## MnPO4·6H2O (P1, no. 1)
r2SCAN+U+rVV10 results
remark: the magnetic order is undecided
total magnetic moment: 4.00 μB per formula unit